Within r²SCAN+rVV10, GaCl2 in Pnna is found to have a modulus of rigidity (G) of 7.4 GPa, a Young's modulus (Y) of 19.3 GPa, a Poisson ratio (ν) of 0.31, a ρ of 2.96 g cm⁻³, a hydrostatic bulk modulus of 16.5 GPa and an AU of 0.75. Measurements on it find a density of 2.74 g/cm³.
NbNi7Pt4 in P-1 was studied in DFT (r2SCAN), where its total magnetic moment per atom equals 0.4 μB per atom.
SrAg3Al3 in P21/m was studied in DFT (r2SCAN), where its shortest Ag–Al bond length equals 2.54 angstrom and its shortest Sr–Al bond length equals 3.24 angstrom.
Within HSE03, HfMn2Co2Zn in P-4m2 (periodic 2/2 multilayer) is found to have a calculated band gap of 0.0 eV.
Within r²SCAN shifted to the HSE06 gap, Na2CdPt2O6 in C2/m is found to have a refractive index n for 589 nm light polarised normal to (001) of 2.07, a refractive index at 589 nm for light polarized along b of 2.42 and a refractive index along the a axis at 589 nm of 2.42.
Within r²SCAN+rVV10, the (001) surface of CsBi2Br7 in P-1 (ending in Br over Br and Bi) is found to have a calculated surface gap of 3.03 eV.
brownmillerite-type dicalcium aluminate was studied in DFT (r2SCAN), where its formation energy relative to the convex hull equals 0.0 meV per atom, its cohesive energy per atom equals 6.15 eV per atom and its ρ equals 3.50 g cm⁻³. Experiment gives it a density of 3480 kg/m³ (orthorhombic, prepared at 2500 MPa, X-ray density).
Within DFT (r2SCAN), a chemically disordered alloy of Hf0.95Ti0.05O2 in P21/c is found to have an average Hf–O nearest-neighbor distance of 2.14 angstrom and an average Ti–O nearest-neighbor distance of 2.09 angstrom.
K3Y2PuS6 in C2/m was studied in r²SCAN+rVV10, where its K 3p orbital occupancy per atom equals 6.0, its K 3p-band center vs. VBM (occupied states) equals -14.06 eV, its Y 4d orbital occupancy per atom equals 1.7, its Pu 6d orbital occupancy per atom equals 2.0, its Pu 5f orbital occupancy per atom equals 5.3 and its Pu 5f-band center vs. VBM (occupied states) equals -0.58 eV.
CaLaZn4 in F-43m was studied in DFT (r2SCAN), where its La 5d orbital occupancy per atom equals 3.3, its occupied La 5d band centre relative to EF equals -1.75 eV, its La 4f orbital occupancy per atom equals 0.2, its occupied La 4f band centre relative to EF equals -0.93 eV, its Zn 3d orbital occupancy per atom equals 10 and its occupied Zn 3d band centre relative to EF equals -7.22 eV.
LaCu3S3 in R-3 was studied in DFT (r2SCAN), where its La 5d orbital occupancy per atom equals 2.0, its La 4f orbital occupancy per atom equals 0.3, its La 4f-band center vs. VBM (occupied states) equals -1.88 eV, its Cu 3d orbital occupancy per atom equals 9.7, its Cu 3d-band center vs. VBM (occupied states) equals -2.17 eV and its S 3p orbital occupancy per atom equals 4.8.
SiO2(001) (P41212)/CdCN2(01-12) was studied in r²SCAN+rVV10, where its interfacial work of separation equals 1.66 J m⁻², its minimum distance across the interface d_min equals 1.74 angstrom and its interfacial dipole shift equals 3.43 eV.